DFT results

hexagonal GdZnIn intermetallic (space group P6_3/mmc) by r2SCAN => net moment 7.54 μB/formula unit
tetragonal Li2BaS2 (lithium barium sulfide) (space group I4/mmm) by r2SCAN => net moment 0.00 μB/formula unit
orthorhombic La2Zn5Sn intermetallic (space group Cmcm) by r2SCAN => net moment 0.00 μB/formula unit
monoclinic ZnAu2F8 (zinc gold fluoride) (space group P2_1/c) by r2SCAN+rVV10 => net moment 0.00 μB/formula unit
monoclinic CrSeSO8 (space group Cm) by r2SCAN+D3(BJ) (remark: another spin order may be lower) => net moment 2.00 μB/formula unit
rhombohedral Sc5Sb4S (space group R-3m) by r2SCAN+rVV10 => net moment 0.00 μB/formula unit
Mg3ScN3 (space group P2/m) by r2SCAN => net moment 0.00 μB/formula unit
tetragonal SrHg3Ge (strontium mercury germanide) (space group P4/mmm) by r2SCAN => net moment 0.00 μB/formula unit
monoclinic Ba2CaV3O9 (barium calcium vanadium oxide) (space group C2/m) by r2SCAN (remark: another spin order may be lower) => net moment 3.0 μB/formula unit
BaTaV2O8 (space group P1) by r2SCAN+U => net moment 0.00 μB/formula unit
tetragonal MoZnGa2 intermetallic (space group I4/mmm) by r2SCAN => net moment 0.00 μB/formula unit
hexagonal RbHf2TaN4 (rubidium hafnium tantalum nitride) (space group P6_3mc) by r2SCAN => net moment 0.00 μB/formula unit
IrCo2 (space group Immm) by PBE => net moment 0.00 μB/formula unit
hexagonal InNbS2 (indium niobium sulfide) (space group P-6m2) by r2SCAN => net moment 0.00 μB/formula unit
orthorhombic Sc5Rh intermetallic (space group Cmcm) by PBE => net moment 0.00 μB/formula unit
rhombohedral NaLi4CuAs2 (sodium lithium copper arsenide) (space group R-3m) by r2SCAN => net moment 0.00 μB/formula unit
trigonal CoAg intermetallic (space group P-3m1) by HSE06 (remark: another spin order may be lower) => net moment 2.05 μB/formula unit
Ba5Bi6O18 (space group R3) by r2SCAN => net moment 0.00 μB/formula unit
orthorhombic ZrTi2Ru3 intermetallic (space group Cmmm) by r2SCAN => net moment 0.00 μB/formula unit
orthorhombic NaCa2Pt2 intermetallic (space group Immm) by r2SCAN => net moment 0.00 μB/formula unit
tetragonal Zn3CoTaN4 (zinc cobalt tantalum nitride) (space group P-42m) by r2SCAN => net moment 0.00 μB/formula unit
Zr4AlSnC2 (space group P-6m2) by r2SCAN => net moment 0.00 μB/formula unit
rhombohedral KBaF3 (potassium barium fluoride) (space group R3c) by r2SCAN => net moment 0.00 μB/formula unit
YV4Fe8 (space group I4/mmm) by r2SCAN => net moment 11.05 μB/formula unit